{"compound": "C3H12Ag2Br2N6S3", "space_group": "P2/c", "method": "r2SCAN+rVV10", "unit cell volume [Å³]": 694.4, "number of atoms in the cell": 56}
{"compound": "CuVO(SeO3)2", "space_group": "P21/c", "method": "r2SCAN+U+rVV10", "unit cell volume (44 atoms) [Å³]": 573.8}
{"compound": "Hf2Re3Fe", "space_group": "R-3m", "method": "SevenNet-l3i5 (machine-learned potential)", "unit cell volume (hexagonal axes) [Å³]": 297.0, "number of formula units Z": 3}
{"compound": "trigonal PdF3", "space_group": "P321", "method": "PBEsol", "unit cell volume (Z = 3) [Å³]": 180.0}
{"compound": "Li3Lu3Zn2Ag", "space_group": "P-62m", "method": "PBEsol", "unit cell volume [Å³]": 177.0, "number of formula units Z": 1, "volume per atom [Å³]": 19.67}
{"compound": "tetragonal Ba3In2F12", "space_group": "P4/mbm", "method": "r2SCAN", "unit cell volume (Z = 2) [Å³]": 514.4, "volume per atom [Å³]": 15.13}
{"compound": "Hf2NbTiO8", "space_group": "P-42m", "method": "SevenNet-0 (machine-learned potential)", "unit cell volume [Å³]": 130.4, "number of formula units Z": 1, "volume per atom [Å³]": 10.87}
{"compound": "NbWCN", "space_group": "P3m1", "method": "PBEsol", "unit cell volume (4 atoms) [Å³]": 42.13}
{"compound": "Sc3In2N5", "space_group": "I4/mmm", "method": "MACE-MPA-0 (machine-learned potential)", "unit cell volume [Å³]": 242.5, "number of formula units Z": 2, "volume per atom [Å³]": 12.13}
{"compound": "hexagonal Cu2SnBi", "space_group": "P-6m2", "method": "PBEsol", "unit cell volume [Å³]": 78.70, "number of atoms in the cell": 4, "volume per atom [Å³]": 19.68}
{"compound": "trigonal PbTa5C3Ge3", "space_group": "P3m1", "method": "PET-MAD-S 1.6 (machine-learned potential)", "unit cell volume [Å³]": 216.1, "number of atoms in the cell": 12}
{"compound": "trigonal CaYLi2Sn2", "space_group": "P-3m1", "method": "PBEsol", "unit cell volume [Å³]": 141.2, "number of formula units Z": 1, "volume per atom [Å³]": 23.53}
{"compound": "orthorhombic Rb2Au2ZrTe4", "space_group": "C222", "method": "r2SCAN+rVV10", "unit cell volume [Å³]": 597.2, "number of atoms in the cell": 18}
{"compound": "orthorhombic GeSiO4", "space_group": "Pmn21", "method": "rigid-ion Morse (force field)", "unit cell volume [Å³]": 106.4, "number of formula units Z": 2}
{"compound": "monoclinic PtSbSe3", "space_group": "C2/m", "method": "rev-vdW-DF2", "unit cell volume [Å³]": 460.7, "number of formula units Z": 4}
{"compound": "monoclinic PuO2(IO3)2", "space_group": "P21/c", "method": "r2SCAN+rVV10", "unit cell volume [Å³]": 342.8, "number of atoms in the cell": 22}